Al3PAs2 [P3m1, No. 156], under biaxial strain of +2.4% in the (0001) plane; PBEsol; static relative permittivity: 11.6